Computed values

Calculations on Ca2 F1 N2 (C2/c) with PBEsol yield a conventional cell volume of 290.1 Å³ and a number of formula units Z of 4.

Calculations on O8 Si3 Sn1 (C2) with rigid-ion Morse (force field) yield a conventional cell volume (24 atoms) of 354.6 Å³.

With r²SCAN, we obtain for Cd1 F3 H1 (P21/c) a conventional cell volume (Z = 4) of 217.6 Å³ and a volume per atom of 10.88 Å³.

With TPSS, we obtain for Mo1 Nb4 Ti1 (F-43m) a conventional cell volume (Z = 4) of 433.8 Å³.